According to DFT-r2SCAN, GaPt₆Y₂B (R-3m, #166) has a Vzz(Y) of 3.84 ×10²¹ V/m², an EFG asymmetry parameter η at the Y site of 0.00, a Vzz(Ga) of -12.4 ×10²¹ V/m², an EFG asymmetry parameter η at the Ga site of 0.00, a modulus of the gallium nuclear quadrupole coupling e²Qq/h of 51.1 MHz and a highest zero-field quadrupole resonance frequency of the Ga nuclei of 25.5 MHz. According to r²SCAN+U, CrInCu₂O₄ (P-3m1, #164) has a Vzz(Cu) of -8.35 ×10²¹ V/m², an EFG asymmetry parameter η at the Cu site of 0.00, a modulus of the copper nuclear quadrupole coupling e²Qq/h of 44.4 MHz, a highest zero-field quadrupole resonance frequency of the Cu nuclei of 22.2 MHz, a Vzz(In) of 3.46 ×10²¹ V/m² and an EFG asymmetry parameter η at the In site of 0.00. At the r²SCAN+rVV10 level, CeTlS₂ (R-3m, #166) shows a Vzz(Tl) of -5.71 ×10²¹ V/m², an EFG asymmetry parameter η at the Tl site of 0.00, a Vzz(S) of 1.25 ×10²¹ V/m², an EFG asymmetry parameter η at the S site of 0.00, a modulus of the sulfur nuclear quadrupole coupling e²Qq/h of 2.09 MHz and a highest zero-field quadrupole resonance frequency of the S nuclei of 1.05 MHz. At the r²SCAN+rVV10 level, YLa₂Te₄ (I-42d, #122) shows a Vzz(La) of 4.11 ×10²¹ V/m², an EFG asymmetry parameter η at the La site of 0.45, a modulus of the lanthanum nuclear quadrupole coupling e²Qq/h of 20.5 MHz, a highest zero-field quadrupole resonance frequency of the La nuclei of 4.30 MHz, a Vzz(Y) of 5.17 ×10²¹ V/m² and an EFG asymmetry parameter η at the Y site of 0.00. According to DFT-r2SCAN, Ag2Au8Zn3 (Cmmm) has a Vzz(Ag) of -6.17 ×10²¹ V/m² and an EFG asymmetry parameter η at the Ag site of 0.58. According to DFT-r2SCAN, Hf2Ti4Ge3C3 (C2/c) has a Vzz(Hf) of -0.95 ×10²¹ V/m², an EFG asymmetry parameter η at the Hf site of 0.92, a modulus of the hafnium nuclear quadrupole coupling e²Qq/h of 77.7 MHz and a highest zero-field quadrupole resonance frequency of the Hf nuclei of 15.1 MHz. At the DFT-r2SCAN level, CaNb₂O₂₁P₆ (C2/m, #12) shows a Vzz(Ca) of 2.43 ×10²¹ V/m², an EFG asymmetry parameter η at the Ca site of 0.34, a modulus of the calcium nuclear quadrupole coupling e²Qq/h of 2.40 MHz and a highest zero-field quadrupole resonance frequency of the Ca nuclei of 0.508 MHz. According to DFT-r2SCAN, PdGdSbO₆ (P312, #149) has a Vzz(Gd) of -9.63 ×10²¹ V/m², an EFG asymmetry parameter η at the Gd site of 0.00, a modulus of the gadolinium nuclear quadrupole coupling e²Qq/h of 296 MHz, a highest zero-field quadrupole resonance frequency of the Gd nuclei of 148 MHz, a Vzz(Sb) of 5.09 ×10²¹ V/m² and an EFG asymmetry parameter η at the Sb site of 0.00. According to DFT-r2SCAN, Al₅Zr (Cmmm, #65) has a Vzz(Zr) of -0.54 ×10²¹ V/m², an EFG asymmetry parameter η at the Zr site of 0.22, a modulus of the zirconium nuclear quadrupole coupling e²Qq/h of 2.30 MHz and a highest zero-field quadrupole resonance frequency of the Zr nuclei of 0.683 MHz. According to DFT-r2SCAN, MoAgO₃F (P2₁/m, #11) has a Vzz(Ag) of -2.97 ×10²¹ V/m², an EFG asymmetry parameter η at the Ag site of 0.75, a Vzz(Mo) of 10.2 ×10²¹ V/m², an EFG asymmetry parameter η at the Mo site of 0.75, a modulus of the molybdenum nuclear quadrupole coupling e²Qq/h of 5.41 MHz and a highest zero-field quadrupole resonance frequency of the Mo nuclei of 1.49 MHz. At the DFT-r2SCAN level, Zn₄Cu₃Mn (Pmma, #51) shows a Vzz(Mn) of -1.97 ×10²¹ V/m², an EFG asymmetry parameter η at the Mn site of 0.75, a modulus of the manganese nuclear quadrupole coupling e²Qq/h of 15.7 MHz and a highest zero-field quadrupole resonance frequency of the Mn nuclei of 4.34 MHz. At the r²SCAN+rVV10 level, C₁₂H₁₂O₂ (P2₁/c, #14) shows a Vzz(O) of 17.3 ×10²¹ V/m², an EFG asymmetry parameter η at the O site of 0.65, a modulus of the oxygen nuclear quadrupole coupling e²Qq/h of 10.7 MHz and a highest zero-field quadrupole resonance frequency of the O nuclei of 3.00 MHz. At the DFT-r2SCAN level, Al₇CuLa₂ (P4mm, #99) shows a Vzz(Cu) of 0.39 ×10²¹ V/m², an EFG asymmetry parameter η at the Cu site of 0.00, a modulus of the copper nuclear quadrupole coupling e²Qq/h of 2.10 MHz and a highest zero-field quadrupole resonance frequency of the Cu nuclei of 1.05 MHz. At the DFT-r2SCAN level, TaBa₂N₃ (Cmce, #64) shows a Vzz(Ta) of 11.1 ×10²¹ V/m², an EFG asymmetry parameter η at the Ta site of 0.66, a modulus of the tantalum nuclear quadrupole coupling e²Qq/h of 851 MHz and a highest zero-field quadrupole resonance frequency of the Ta nuclei of 174 MHz. According to r²SCAN+rVV10, MgSr₃O (Pm-3m, #221) has a Vzz(Sr) of -6.85 ×10²¹ V/m², an EFG asymmetry parameter η at the Sr site of 0.00, a modulus of the strontium nuclear quadrupole coupling e²Qq/h of 50.5 MHz, a highest zero-field quadrupole resonance frequency of the Sr nuclei of 8.42 MHz, a Vzz(Mg) of 0.00 ×10²¹ V/m² and a Vzz(O) of 0.00 ×10²¹ V/m². According to DFT-r2SCAN, CoRu2Al3 (P4/mmm) has a Vzz(Co) of -2.71 ×10²¹ V/m², an EFG asymmetry parameter η at the Co site of 0.90, a modulus of the cobalt nuclear quadrupole coupling e²Qq/h of 27.5 MHz, a highest zero-field quadrupole resonance frequency of the Co nuclei of 5.39 MHz, a Vzz(Ru) of -0.72 ×10²¹ V/m² and an EFG asymmetry parameter η at the Ru site of 0.70. At the DFT-r2SCAN level, Ti4InC2Bi (P-6m2) shows a Vzz(In) of -26.9 ×10²¹ V/m², an EFG asymmetry parameter η at the In site of 0.00, a modulus of the indium nuclear quadrupole coupling e²Qq/h of 502 MHz, a highest zero-field quadrupole resonance frequency of the In nuclei of 83.7 MHz, a Vzz(C) of 0.22 ×10²¹ V/m² and an EFG asymmetry parameter η at the C site of 0.00. At the r²SCAN+U level, MoTi₃Sr₄O₁₂ (C2/m, #12) shows a Vzz(Mo) of -10.7 ×10²¹ V/m², an EFG asymmetry parameter η at the Mo site of 0.00, a modulus of the molybdenum nuclear quadrupole coupling e²Qq/h of 5.71 MHz and a highest zero-field quadrupole resonance frequency of the Mo nuclei of 1.71 MHz. At the r²SCAN+U level, Ag2CoGaF7 (Imma) shows a Vzz(Co) of -9.79 ×10²¹ V/m², an EFG asymmetry parameter η at the Co site of 0.03, a modulus of the cobalt nuclear quadrupole coupling e²Qq/h of 99.4 MHz, a highest zero-field quadrupole resonance frequency of the Co nuclei of 21.3 MHz, a Vzz(Ga) of 1.96 ×10²¹ V/m² and an EFG asymmetry parameter η at the Ga site of 0.37. At the DFT-r2SCAN level, TiRhPtCu (Pmmm) shows a Vzz(Ti) of -1.19 ×10²¹ V/m², an EFG asymmetry parameter η at the Ti site of 0.35, a modulus of the titanium nuclear quadrupole coupling e²Qq/h of 7.13 MHz, a highest zero-field quadrupole resonance frequency of the Ti nuclei of 1.51 MHz, a Vzz(Rh) of -8.50 ×10²¹ V/m² and an EFG asymmetry parameter η at the Rh site of 0.60. At the DFT-r2SCAN level, Sr2CuIn (Amm2) shows a Vzz(Cu) of -3.65 ×10²¹ V/m², an EFG asymmetry parameter η at the Cu site of 0.16, a modulus of the copper nuclear quadrupole coupling e²Qq/h of 19.4 MHz, a highest zero-field quadrupole resonance frequency of the Cu nuclei of 9.76 MHz, a Vzz(In) of 2.82 ×10²¹ V/m² and an EFG asymmetry parameter η at the In site of 0.11. According to DFT-r2SCAN, Sn₃AlTi₁₂ (Pmmm, #47) has a Vzz(Al) of -0.49 ×10²¹ V/m², an EFG asymmetry parameter η at the Al site of 0.02, a modulus of the aluminum nuclear quadrupole coupling e²Qq/h of 1.75 MHz and a highest zero-field quadrupole resonance frequency of the Al nuclei of 0.523 MHz. At the DFT-r2SCAN level, InCdRbF₆ (Imma, #74) shows a Vzz(Rb) of -2.20 ×10²¹ V/m², an EFG asymmetry parameter η at the Rb site of 0.22, a modulus of the rubidium nuclear quadrupole coupling e²Qq/h of 7.09 MHz, a highest zero-field quadrupole resonance frequency of the Rb nuclei of 3.57 MHz, a Vzz(Cd) of -7.94 ×10²¹ V/m² and an EFG asymmetry parameter η at the Cd site of 0.82. According to DFT-r2SCAN, Ni14RhGe (Amm2) has a Vzz(Rh) of -1.99 ×10²¹ V/m², an EFG asymmetry parameter η at the Rh site of 0.51, a Vzz(Ge) of -4.74 ×10²¹ V/m², an EFG asymmetry parameter η at the Ge site of 0.10, a modulus of the germanium nuclear quadrupole coupling e²Qq/h of 22.5 MHz and a highest zero-field quadrupole resonance frequency of the Ge nuclei of 3.74 MHz.